MnPd₆Ag in P4/mmm was studied in DFT (r2SCAN), where its rigidity modulus equals 49.3 GPa, its elastic modulus equals 134 GPa, its transverse contraction ratio equals 0.36, its D_calc equals 11 g cm⁻³, its B equals 160 GPa and its elastic anisotropy index Aᵁ equals 1.2.